Computed values

iridium gallium germanide Ir₄GaGe₃ (Pm, no. 6), (001)-oriented surface / DFT-r2SCAN (remark: on the Ga side of (001), with the saddle 0.08 eV below the gas) / H₂O dissociation barrier starting from the gas-phase molecule at the r2SCAN level 0.00 eV